DFT results

We ran r²SCAN on trigonal NbAl3Ca3Si2O14 [P321, no. 150] (remark: signs depend on the cell's orientation) and found that its piezoelectric strain coefficient (d11) is -3.5 pC/N and its piezoelectric strain coefficient (d14) is 7.5 pC/N. We ran r²SCAN on triclinic ordered Hf0.875Zr0.125O2 [P1, no. 1] (remark: signs depend on the cell's orientation) and found that its piezoelectric strain coefficient (d21) is 3.2 pC/N, its piezoelectric strain coefficient (d22) is -0.9 pC/N, its piezoelectric strain coefficient (d23) is 2.6 pC/N, its piezoelectric strain coefficient (d24) is 0.0 pC/N, its piezoelectric strain coefficient (d25) is 0.1 pC/N and its piezoelectric strain coefficient (d26) is 0.2 pC/N. We ran r²SCAN on rhombohedral Cu3TeS3Cl [R3m, no. 160] (remark: signs depend on the cell's orientation) and found that its piezoelectric strain coefficient (d15) is 13.5 pC/N, its piezoelectric strain coefficient (d22) is 0.2 pC/N, its piezoelectric strain coefficient (d31) is -0.1 pC/N and its piezoelectric strain coefficient (d33) is 1.3 pC/N. When monoclinic Ga2SrO4 [P2_1, no. 4] is calculated with r²SCAN (remark: signs depend on the cell's orientation), the piezoelectric strain coefficient (d14) is -3.7 pC/N, the piezoelectric strain coefficient (d16) is -3.1 pC/N, the piezoelectric strain coefficient (d21) is 7.0 pC/N, the piezoelectric strain coefficient (d22) is -12.3 pC/N, the piezoelectric strain coefficient (d23) is -2.0 pC/N and the piezoelectric strain coefficient (d25) is -4.4 pC/N. When tetragonal MgAgPO4 [I-4, no. 82] is calculated with r²SCAN (remark: signs depend on the cell's orientation), the piezoelectric strain coefficient (d14) is -8.4 pC/N, the piezoelectric strain coefficient (d15) is 0.5 pC/N, the piezoelectric strain coefficient (d31) is 3.0 pC/N and the piezoelectric strain coefficient (d36) is -13.1 pC/N. We ran r²SCAN on monoclinic CuAsO2 [C2, no. 5] (remark: signs depend on the cell's orientation) and found that its piezoelectric strain coefficient (d14) is -0.2 pC/N, its piezoelectric strain coefficient (d16) is -0.6 pC/N, its piezoelectric strain coefficient (d21) is 6.1 pC/N, its piezoelectric strain coefficient (d22) is 8.2 pC/N, its piezoelectric strain coefficient (d23) is -0.8 pC/N and its piezoelectric strain coefficient (d25) is 2.6 pC/N. When monoclinic AgBaB3S6 [Cc, no. 9] is calculated with r²SCAN (remark: signs depend on the cell's orientation), the piezoelectric strain coefficient (d11) is 4.1 pC/N, the piezoelectric strain coefficient (d12) is -3.8 pC/N, the piezoelectric strain coefficient (d13) is -1.4 pC/N, the piezoelectric strain coefficient (d15) is -6.4 pC/N, the piezoelectric strain coefficient (d24) is 4.4 pC/N and the piezoelectric strain coefficient (d26) is -5.3 pC/N. We ran r²SCAN on CuGaAl4Se8 [P-42m] (remark: signs depend on the cell's orientation) and found that its piezoelectric strain coefficient (d14) is -2.5 pC/N and its piezoelectric strain coefficient (d36) is -1.6 pC/N. We ran r²SCAN on Au3P11 [Cm] (remark: signs depend on the cell's orientation) and found that its piezoelectric strain coefficient (d11) is -1.1 pC/N, its piezoelectric strain coefficient (d12) is 0.8 pC/N, its piezoelectric strain coefficient (d13) is 0.2 pC/N, its piezoelectric strain coefficient (d15) is 4.5 pC/N, its piezoelectric strain coefficient (d24) is -0.1 pC/N and its piezoelectric strain coefficient (d26) is 0.1 pC/N. We ran r2SCAN+U and HSE06 on monoclinic Fe4TmBaO7 [P2_1, no. 4] (remark: signs depend on the cell's orientation) and found that its piezoelectric strain coefficient (d14) is -4.8 pC/N, its piezoelectric strain coefficient (d16) is 12.6 pC/N, its piezoelectric strain coefficient (d21) is 5.2 pC/N, its piezoelectric strain coefficient (d22) is -0.2 pC/N, its piezoelectric strain coefficient (d23) is -4.9 pC/N and its piezoelectric strain coefficient (d25) is -12.3 pC/N. When trigonal TaBaAsO6 [P312, no. 149] is calculated with r²SCAN (remark: signs depend on the cell's orientation), the piezoelectric strain coefficient (d14) is -6.5 pC/N and the piezoelectric strain coefficient (d22) is 2.5 pC/N. When triclinic Sr2B2S5 [P1, no. 1] is calculated with r2SCAN+rVV10 and r2SCAN (remark: signs depend on the cell's orientation), the piezoelectric strain coefficient (d11) is 4.0 pC/N, the piezoelectric strain coefficient (d12) is -0.4 pC/N, the piezoelectric strain coefficient (d13) is 3.2 pC/N, the piezoelectric strain coefficient (d14) is 2.0 pC/N, the piezoelectric strain coefficient (d15) is 6.1 pC/N and the piezoelectric strain coefficient (d16) is 8.5 pC/N.